According to DFT (r2SCAN), orthorhombic Pd-Cu-In compound Pd6CuIn5 (space group Immm, no. 71) has a heat of formation of -0.5 eV/atom. At the r²SCAN+rVV10 level, cubic molybdenum manganese arsenide MoMnAs (space group F-43m, no. 216) (remark: doubtful: it includes the strain energy of another functional's geometry) shows a heat of formation of -0.1 eV/atom.